| formula | space group | functional | remark | charge-carrier thermal conductivity LσT at 300 K calculated with r²SCAN [W/(m K)] | K/G | longitudinal sound velocity [km s⁻¹] | shear sound velocity [km s⁻¹] | Debye-averaged speed of sound [km s⁻¹] | Debye temperature (Θ_D) [K] | minimum lattice thermal conductivity κ_min [W/(m K)] |
|---|---|---|---|---|---|---|---|---|---|---|
| Bi₂Y₃Te | Immm, no. 71 | r2SCAN+rVV10 | metallic, and in good metals electrons carry most of the heat | 31 | 1.67 | 3.91 | 2.26 | 2.51 | 239 | 0.48 |